Simulation summary

| Formula | Symmetry | Theory | Result |
|---|---|---|---|
| monoclinic LiAg7O4 | C2/m, no. 12 | GGA-PBEsol | cell volume V (24 atoms) 396.2 Å³ |
| triclinic AuCrF3 | P-1, no. 2 | r²SCAN+U | volume of the conventional unit cell 1040 Å³; number of formula units Z 16 |
| rhombohedral Na4MgF6 | R-3c, no. 167 | r²SCAN | cell volume V (hexagonal axes, 66 atoms) 796.0 Å³ |
| Ag2CdGeTe4 | I-42m | DFT-LDA | volume of the unit cell (16 atoms) 485.8 Å³ |
| Y4In3GaSe2 | Pm | MS-B86bl | cell volume V 251.2 Å³; number of formula units Z 1 |
| trigonal HfSn2S6 | P-31m, no. 162 | rVV10 | volume of the unit cell (9 atoms) 213.1 Å³ |
| Hf2GaZn3 | R-3m | optB88-vdW | volume of the unit cell (hexagonal axes, Z = 3) 301.0 Å³ |
| orthorhombic Li3Cl2Br | Immm, no. 71 | PET-MAD-S 1.6 (machine-learned potential) | conventional cell volume 216.1 Å³; number of formula units Z 2; volume per atom 18.01 Å³ |
| orthorhombic CaLaAgS2Se | Cmcm, no. 63 | MACE-MPA-0 (machine-learned potential) | unit-cell volume 612.4 Å³; number of formula units Z 4 |
| tetragonal Pt4Pd3Sb | I4/mmm, no. 139 | GGA-PBEsol | unit cell volume (Z = 2) 246.6 Å³ |
| tetragonal YInAl2As4 | P4/mmm, no. 123 | GGA-PBEsol | cell volume (Z = 1) 168.5 Å³; volume per atom 21.06 Å³ |
| delafossite copper gallium oxide | R-3m, no. 166 | HISS | cell volume (hexagonal axes, 12 atoms) 129.7 Å³ |
| Al3InGa2As2P4 | C2 | PET-OMAD-S (machine-learned potential) | conventional cell volume (24 atoms) 525.2 Å³ |
| cubic perovskite barium stannate | - | vdW-DF2 | cell volume V 77.05 Å³; number of formula units Z 1 |
| La2YLuO6 | P3m1 | GGA-PBEsol | unit-cell volume 143.0 Å³; number of atoms in the cell 10; volume per atom 14.30 Å³ |
| triclinic Nb3MoAl4 | P-1, no. 2 | SevenNet-0 (machine-learned potential) | cell volume V (Z = 2) 265.6 Å³ |